DFT results

In2La2BaSe7 [Pbam, No. 55] | r2SCAN+D3 | unit cell volume (24 atoms): 661.0 Å³
Ni3Sr2O8 [C2/m, No. 12] | r2SCAN+rVV10 | unit cell volume: 309.1 Å³ | number of atoms in the cell: 26
BeAs2 [C2/c, No. 15] | MACE-MPA-0 (machine-learned potential) | unit cell volume (48 atoms): 934.5 Å³
KSi2As3 [C2/m] | r2SCAN meta-GGA | unit cell volume: 649.0 Å³ | number of formula units Z: 4 | volume per atom: 27.04 Å³
InLuSe2 [R-3m, No. 166] | r2SCAN+rVV10 | unit cell volume (hexagonal axes): 322.8 Å³ | number of formula units Z: 3 | volume per atom: 26.90 Å³
PdCoGeSi3 [R3m, No. 160] | r2SCAN-L | unit cell volume (hexagonal axes): 268.0 Å³ | number of formula units Z: 3
SnSb3 [Pmm2] | HSE06 hybrid DFT | unit cell volume (4 atoms): 120.3 Å³
ScSb [F-43m] | r2SCAN+rVV10 | unit cell volume: 282.6 Å³ | number of atoms in the cell: 8
Al3BN2Sb2 [P3m1, No. 156] | r2SCAN meta-GGA | unit cell volume: 133.4 Å³ | number of formula units Z: 1
LiLaNI [R3m] | r2SCAN meta-GGA | unit cell volume (hexagonal axes): 286.8 Å³ | number of formula units Z: 3
MnTh2N3 [C2/m, No. 12] | MACE-MPA-0 (machine-learned potential) | unit cell volume: 172.4 Å³ | number of atoms in the cell: 12
Ni6NbGe [P-6m2, No. 187] | GGA-PBEsol | unit cell volume: 91.55 Å³ | number of formula units Z: 1 | volume per atom: 11.44 Å³
InBiS3 [Cm, No. 8] | SevenNet-l3i5+D3(BJ) (machine-learned potential) | unit cell volume (Z = 2): 234.4 Å³
AlIn2PAs2 [Pm, No. 6] | GGA-PBEsol | unit cell volume: 305.0 Å³ | number of formula units Z: 2 | volume per atom: 25.41 Å³
Au2Pd7 [P-31m, No. 162] | GGA-PBEsol | unit cell volume (Z = 1): 135.6 Å³
TaLuC [R3m, No. 160] | r2SCAN+rVV10 | unit cell volume (hexagonal axes): 145.1 Å³ | number of atoms in the cell: 9 | volume per atom: 16.12 Å³